Na2SrV4O12 (P4/nbm, #125) | r2SCAN | mean longitudinal polar phonon: 52 meV
CdAl4As4S (R3m, #160) | r2SCAN | mean longitudinal polar phonon: 41 meV
SrLaPS (R3m, #160) | r2SCAN+rVV10 and r2SCAN | mean longitudinal polar phonon: 36 meV
NaZn4As3 (R-3m, #166) | r2SCAN | mean longitudinal polar phonon: 18 meV
YAgSe2 (P2_12_12_1, #19) | r2SCAN | mean longitudinal polar phonon: 26 meV
Y3Cu3Sb4 (I-43d, #220) | r2SCAN | mean longitudinal polar phonon: 18 meV
MgCN2 (P63/mmc) | r2SCAN | mean longitudinal polar phonon: 72 meV
Ca6N2Te3 (R-3c, #167) | r2SCAN+rVV10 and r2SCAN | mean longitudinal polar phonon: 39 meV
MgZnS2 (Pmn2_1, #31) | r2SCAN | mean longitudinal polar phonon: 47 meV
Ca3GaAs3 (Pnma, #62) | r2SCAN | mean longitudinal polar phonon: 27 meV
YAsS3 (Ama2, #40) | r2SCAN+rVV10 and r2SCAN | mean longitudinal polar phonon: 37 meV
ZrTeSe4 (P2/m) | r2SCAN+rVV10 and r2SCAN | mean longitudinal polar phonon: 23 meV
Nd2O2Te (I4/mmm) | r2SCAN | mean longitudinal polar phonon: 34 meV
BaZn(SeO3)2 (P2_1/c, #14) | r2SCAN | mean longitudinal polar phonon: 36 meV
GaAl3N4 (Cm, #8) | r2SCAN | mean longitudinal polar phonon: 107 meV
WMo3Se2S6 (P-6m2, #187) | r2SCAN+rVV10 and r2SCAN | mean longitudinal polar phonon: 40 meV
Zn3Ga2Se6 (R3) | r2SCAN | mean longitudinal polar phonon: 28 meV
ErS2 (P2_1/c, #14) | r2SCAN | mean longitudinal polar phonon: 30 meV
ZnP2 (Pna2_1, #33) | r2SCAN | mean longitudinal polar phonon: 32 meV
Ba3As2P (P-62m) | r2SCAN+rVV10 and r2SCAN | mean longitudinal polar phonon: 21 meV
TiSn9O20 (C2/m, #12) | r2SCAN | mean longitudinal polar phonon: 73 meV